r²SCAN+rVV10 run on monoclinic AlSe (space group #12), T = 300 K finished: frequency below which heat is carried (50%) = 55 cm-1, frequency below which heat is carried (90%) = 112 cm-1
r²SCAN+rVV10 run on hexagonal Rb3Se2S (space group #189) finished: hole mass (in the ab plane) = 8.7 m_e, hole mass (along c) = 1.2 m_e
r²SCAN+rVV10 with HSE06 band edges run on monoclinic TeO2 (space group #15), Cr on the Te site (Cr_Te), at the allowed chemical potentials that minimize its formation energy finished: formation energy with Fermi level at valence band top (charge -4) = 15.17 eV
r²SCAN+rVV10 run on orthorhombic C3H3AgN2 (space group #61) finished: field gradient Vzz (Ag) = -25.5 ×10²¹ V/m², field gradient's asymmetry (Ag) = 0.20